Simulation summary

Al9GaIn2N12 (#157) / PET-MAD-S 1.6 (machine-learned potential) / cell volume V (Z = 1) 271.5 Å³
InPdCa2N (#123) / hybrid DFT (HSE06) / cell volume V (Z = 1) 99.80 Å³